First-principles data

Q: What does r²SCAN give for Ba1 Ni2 P4 (Fddd)?
A: The unit cell volume (Z = 8) is 973.3 Å³.

Task: estimate the HSE06 result for Ba2 Ca2 O1 P2 (I4/mmm).
Answer: unit cell volume 359.9 Å³ and number of atoms in the cell 14

Task: estimate the MACE-MPA-0+D3(BJ) (machine-learned potential) result for N2 O1 Si1 Ti1 (Cc) (remark: doubtful: it relaxed to a cell whose proportions differ from the given one's by over 8%).
Answer: unit cell volume (20 atoms) 267.7 Å³

Q: What does vdW-DF-cx give for TaNbS2Cl2 (P3m1)?
A: The unit cell volume is 114.4 Å³ and the number of atoms in the cell is 6.

Task: estimate the r2SCAN+rVV10 result for C14H10Cl2N2O (P-1).
Answer: unit cell volume (58 atoms) 646.1 Å³ and volume per atom 11.14 Å³

Task: estimate the r²SCAN result for Ca1 Nd6 Se8 (Fm-3m).
Answer: unit cell volume (Z = 4) 1686 Å³ and volume per atom 28.10 Å³

Task: estimate the r²SCAN result for Sc1 Sn1 (Cmcm).
Answer: unit cell volume (8 atoms) 189.9 Å³

Task: estimate the r²SCAN result for Mn3 Si2 V3 (R3m).
Answer: unit cell volume (hexagonal axes, 24 atoms) 283.0 Å³ and volume per atom 11.79 Å³

Q: What does r²SCAN give for B1 Cu1 O2 (C2/m)?
A: The unit cell volume is 172.2 Å³, the number of formula units Z is 4 and the volume per atom is 10.76 Å³.

Q: What does r²SCAN give for HfZrSe (P4/nmm)?
A: The unit cell volume (6 atoms) is 127.9 Å³.

Task: estimate the r²SCAN result for C1 Si1 W4 (P4/mcc).
Answer: unit cell volume 158.4 Å³ and number of formula units Z 2

Q: What does r2SCAN+rVV10 give for Cl4 Rb2 Zn1 (Pnma)?
A: The unit cell volume (Z = 4) is 819.0 Å³.

Q: What does PET-OMAD-S (machine-learned potential) give for B2 Nb1 Ta1 (Amm2)?
A: The unit cell volume is 89.40 Å³, the number of formula units Z is 2 and the volume per atom is 11.18 Å³.

Q: What does BEEF-vdW give for Ti4Se5Te3 (P3m1)?
A: The unit cell volume (12 atoms) is 312.6 Å³ and the volume per atom is 26.05 Å³.

Q: What does r²SCAN give for BeInPO4 (Pna21)?
A: The unit cell volume (28 atoms) is 358.1 Å³.

Task: estimate the r²SCAN result for F3 I2 Na1 O4 (C2/m).
Answer: unit cell volume 299.8 Å³ and number of formula units Z 2

Task: estimate the GGA-PBEsol result for LaZn2In (Cmcm).
Answer: unit cell volume (Z = 4) 343.2 Å³ and volume per atom 21.45 Å³

Task: estimate the r²SCAN result for Cu2 F1 Nb1 O4 (C2).
Answer: unit cell volume (32 atoms) 365.1 Å³ and volume per atom 11.41 Å³

Task: estimate the GGA-PBE result for LiMgPdGe (F-43m).
Answer: unit cell volume (Z = 4) 246.6 Å³ and volume per atom 15.41 Å³

Q: What does LDA give for C5 Ge1 (P3m1)?
A: The unit cell volume is 44.38 Å³, the number of formula units Z is 1 and the volume per atom is 7.397 Å³.

Q: What does PBE+U give for Gd3Ru8C6 (Fmmm)?
A: The unit cell volume is 888.8 Å³, the number of formula units Z is 4 and the volume per atom is 13.07 Å³.

Task: estimate the HSE06 result for Pt3GeO8 (C2/m).
Answer: unit cell volume (Z = 2) 247.0 Å³

Q: What does AM05 give for MgCd2BiClI2 (Pm)?
A: The unit cell volume (Z = 1) is 276.9 Å³.

Q: What does HSE06 give for Hf1 O12 Sr4 Ti3 (I4mm)?
A: The unit cell volume (40 atoms) is 496.4 Å³.

Task: estimate the PET-MAD-S 1.6+D3(BJ) (machine-learned potential) result for Hf3 S5 Se3 Zr1 (Pm).
Answer: unit cell volume 282.4 Å³, number of formula units Z 1 and volume per atom 23.54 Å³

Task: estimate the r²SCAN result for O1 Zn1 (Pm-3m).
Answer: unit cell volume (2 atoms) 18.65 Å³

Q: What does r2SCAN+rVV10 give for α-CsCl (Pm-3m)?
A: The unit cell volume (2 atoms) is 68.16 Å³.

Q: What does optB88-vdW give for Ag2Zn (Fmmm)?
A: The unit cell volume (12 atoms) is 203.3 Å³.

Task: estimate the r²SCAN result for marcasite-type NiSe2 (Pnnm).
Answer: unit cell volume 112.0 Å³, number of formula units Z 2 and volume per atom 18.66 Å³

Task: estimate the r2SCAN+rVV10 result for Al1 Cs1 Te2 (I-42d).
Answer: unit cell volume (Z = 4) 622.1 Å³

Q: What does r2SCAN+rVV10 give for H2 O3 Sn1 (P1)?
A: The unit cell volume (12 atoms) is 125.4 Å³.

Task: estimate the r2SCAN+rVV10 result for Br5 Ta1 (C2/m).
Answer: unit cell volume 749.3 Å³ and number of formula units Z 4